DFT results

According to r²SCAN+rVV10, CsKO in R3m has a modulus of the potassium nuclear quadrupole coupling e²Qq/h of 7.53 MHz, a position of the highest-frequency peak in the potassium NQR spectrum of 3.77 MHz, an O-site V_zz of 2.09 ×10²¹ V/m², an EFG asymmetry (O) of 0.00, a modulus of the oxygen nuclear quadrupole coupling e²Qq/h of 1.29 MHz and a position of the highest-frequency peak in the oxygen NQR spectrum of 0.388 MHz.
According to r²SCAN+rVV10, amorphous Al32Ge7Te61 oxide (remark: a learned potential made the glass) has a c_v (harmonic, 100 K) of 0.195 J/(g K), a c_v (harmonic, 150 K) of 0.277 J/(g K), a c_v (harmonic, 200 K) of 0.342 J/(g K), a c_v (harmonic, 250 K) of 0.393 J/(g K), a c_v (harmonic, 300 K) of 0.431 J/(g K) and a c_v (harmonic, 400 K) of 0.483 J/(g K).
According to r2SCAN, Ca2Pt3CuAl4 in P-4m2 has a shear modulus G of 22.5 GPa, a Young modulus of 63.1 GPa, a Poisson's ratio σ of 0.40, a crystallographic density D_x of 7.51 g/cm^3, a bulk modulus of elasticity of 104 GPa and an A^U of 0.42.
At the r²SCAN+rVV10 level, C10H22N4O8 in P1 shows a N 2p electron count per atom (filled states) of 4.0 and a band center ε_2p − E_VBM of occupied N states of -5.32 eV.